We ran hybrid DFT (HSE06) on MnGa12 (Im-3, no. 204) (remark: another spin order may be lower) and found that its total magnetic moment per formula unit is 2.97 μB.

We ran DFT (r2SCAN) on KCu3Co4O12 (Im-3) and found that its total spin moment per formula unit is 2.0 μB.